Computed values

- Ga₂Pd₇Hf in I4/mmm: r²SCAN Hf 5d partial density of states at the Fermi level per eV per Hf atom 0.41, Pd 4d partial density of states at the Fermi level per eV per Pd atom 0.18, Ga 4s partial density of states at the Fermi level per eV per Ga atom 0.18, Ga 4p partial density of states at the Fermi level per eV per Ga atom 0.29